compound	symmetry	system	functional	result
Al3Ni2O12Y3	Ia-3d	-	r2SCAN meta-GGA	maximum atomic magnetic moment μ_max 2.06 μ_B; magnetization 0.31 T
Y3VO6	Cmc21	at 300 K	r2SCAN+U	phonon thermal conductivity (κph) 4.6 W/mK; lattice thermal conductivity without isotope scattering 4.6 W/mK; lattice thermal conductivity at a grain size of 100 nm 3.2 W/mK; thermal diffusivity due to phonons 1.8 mm²/s; constant-volume heat capacity 2.51 MJ/(m³ K); heat-capacity-weighted anharmonic linewidth (% of frequency) 2.3